Task: estimate the r2SCAN+rVV10 result for monoclinic lanthanum sulfide (La₅S₆) (space group C2/m, monoclinic) (remark: metallic, and in good metals electrons carry most of the heat).
Answer: K/G 1.94, longitudinal speed of sound 4.80 km s⁻¹, S-wave velocity VS 2.65 km s⁻¹, average sound speed v_avg 2.96 km s⁻¹, θD 292 K and κ_min 0.62 W m-1 K-1

Q: What does r2SCAN+U+rVV10 give for orthorhombic rubidium manganese iron chloride (Rb₂MnFeCl₆) (space group Immm, orthorhombic)?
A: The distance to the convex hull is 4 meV atom⁻¹ and the density is 3.32 g/cm^3.

Task: estimate the DFT (r2SCAN) result for the CoNi–amorphous ZrO₂ interface (remark: a learned potential made the glass).
Answer: metal work function after separation from the dielectric 4.382 eV and ideal work of separation with unrelaxed surfaces 2.016 J/m²

Task: estimate the r2SCAN+U result for Ra2YCr3O8 (space group P4/mmm).
Answer: wavelength of the dip in reflectivity 410 nm and reflectivity at the dip 14 %

Task: estimate the DFT (r2SCAN) result for monoclinic barium indium selenide (BaIn₄Se₇) (space group Pc, monoclinic) (temperature: 300).
Answer: κL,c(300 K) from DFT (r2SCAN) + phonon BTE 0.33 W m-1 K-1

Task: estimate the DFT (r2SCAN) result for tetragonal samarium rhodium germanide (SmRh₂Ge₂) (space group I4/mmm, tetragonal).
Answer: ħω_p 4.04 eV, rms Fermi velocity ⟨v_F²⟩^(1/2) 4.46 ×10⁵ m/s, bulk resistivity × electron mean free path 16.1 ×10⁻¹⁶ Ω m², plasma frequency along the direction where it is lowest 3.39 eV, maximum plasma frequency 5.10 eV and best-axis ρλ 11.1 ×10⁻¹⁶ Ω m²

Task: estimate the r2SCAN+rVV10 result for the 237Np Mössbauer spectrum of monoclinic rubidium mercury neptunium sulfide (Rb₃HgNp₃S₈) (space group C2/m, monoclinic).
Answer: average isomer shift relative to NpAl₂ 5 mm/s

Q: What does DFT (r2SCAN) give for hexagonal Zr₃RhGa₅ intermetallic (space group P6̄2m, hexagonal)?
A: The Zr-site Vzz is -4.06 ×10²¹ V/m², the EFG asymmetry parameter η at the Zr site is 0.82, the magnitude of the Zr quadrupole coupling constant is 17.3 MHz, the highest NQR transition frequency for Zr is 4.71 MHz, the Rh-site Vzz is 0.65 ×10²¹ V/m² and the EFG asymmetry parameter η at the Rh site is 0.00.

Task: estimate the r2SCAN+rVV10 with HSE06 band edges result for a missing O atom in stibioclaudetite (SbAsO₃) (on the 4e position, fractional coordinates 0.14, 0.21, 0.57) (remark: further charges may be stable).
Answer: luminescence band width at 300 K for capture of an electron by the defect with charge +2 0.73 eV

Q: What does DFT (r2SCAN) give for Ca5Al2Sn (space group I4/mcm)?
A: The computed band gap including spin-orbit coupling is 0.00 eV.

Q: What does r2SCAN+U give for triclinic CaFe₂(P₂O₇)₂ (space group P1̄, triclinic) (absolute temperature 300 K)?
A: The size of cubic forces relative to harmonic forces in per cent for classical thermal motion is 13, the Γ_4ph as a percentage of Γ_total for heat-carrying phonons is 16 and the percentage of lattice thermal conductivity from wave-like tunnelling is 19.

Q: What does r2SCAN+rVV10 give for MoGeBi (space group I4/mmm) (remark: the magnetic order is undecided)?
A: The largest site-resolved magnetic moment is 0.52 Bohr magnetons, the magnetisation μ0M is 0.00 T, the abs((N_↑ − N_↓)/(N_↑ + N_↓)) at EF is 0.00 % and the energy of the lowest non-ferromagnetic order relative to the ferromagnetic state is -1 meV per magnetic atom.

Q: What does DFT (PBEsol) give for CdSiF6 (space group R-3)?
A: The minimum optical phonon frequency ω_min at the Γ point (imaginary modes negative) is 106.5 1/cm.

Q: What does DFT (r2SCAN) give for Ba4HfIr3O12 (space group R-3m)?
A: The number of 2p electrons per oxygen atom in filled states is 5.0 and the band center ε_2p − EF of occupied O states is -3.91 eV.

Q: What does DFT (r2SCAN) give for cubic ordered Ga₀.₈₇₅Al₀.₁₂₅ (space group Fm3̄m, cubic)?
A: The reflectivity (450 nm) is 94 %, the reflectivity (550 nm) is 95 %, the reflectivity (633 nm) is 94 % and the reflectivity (650 nm) is 94 %.

Q: What does DFT (r2SCAN) give for rhombohedral magnesium titanium sulfide (MgTi₄S₈) (space group R3̄m, rhombohedral)?
A: The net magnetic moment μ is 0.1 Bohr magnetons per atom.

Task: estimate the r2SCAN+rVV10 with HSE06 band edges result for the Sc(101̄0)/1L-TiS₃ junction (remark: the sheet didn't stay whole; this method failed a lab check: a barrier's change between two contacts, against spectra).
Answer: Ec − EF at the interface 0.061 eV and EF − Ev at the interface 1.054 eV

Q: What does PET-MAD-S 1.6 (machine-learned potential) give for tetragonal yttrium zirconium nitride (YZr₂N₃) (space group I4/mmm, tetragonal)?
A: The E_f is -2.0 eV atom⁻¹.

Task: estimate the DFT (r2SCAN) result for tetragonal Al₃BN₂P₂ (space group P4̄m2, tetragonal) (12 GPa).
Answer: minimum optical phonon frequency ω_min at the Γ point (imaginary modes negative) 171.3 1/cm

Task: estimate the DFT (r2SCAN) result for rhombohedral strontium plutonium nitride (SrPuN₂) (space group R3̄m, rhombohedral).
Answer: E_f -1.3 eV atom⁻¹

Task: estimate the DFT (r2SCAN) result for tetragonal BaSr₂GaO₄F (space group I4/mcm, tetragonal) (absolute temperature 600 K).
Answer: wavenumber below which modes carry 50% of the heat in a polycrystal with 100 nm grains 66 1/cm and wavenumber below which modes carry 90% of the heat in a polycrystal with 100 nm grains 271 1/cm

Task: estimate the DFT (r2SCAN) result for cubic ordered CsCl₀.₂₅Br₀.₇₅ (space group Pm3̄m, cubic).
Answer: density 3.518 g/cm^3, average nearest-neighbor distance ⟨dNN⟩ 3.624 angstrom, lattice parameter a 7.248 angstrom and average Cs-site bond length (6 nearest neighbors) 3.624 angstrom

Q: What does r2SCAN+rVV10 give for monoclinic Sr₂GeAs₂ (space group P2₁/c, monoclinic)?
A: The Ge-site Vzz is 10.6 ×10²¹ V/m², the EFG asymmetry parameter η at the Ge site is 0.63, the magnitude of the Ge quadrupole coupling constant is 50.3 MHz and the highest NQR transition frequency for Ge is 8.10 MHz.

Task: estimate the DFT (r2SCAN) result for VNi2Pd (space group I4/mmm).
Answer: average V Bader charge 1.20 e, average Ni Bader charge -0.25 e and average Pd Bader charge -0.70 e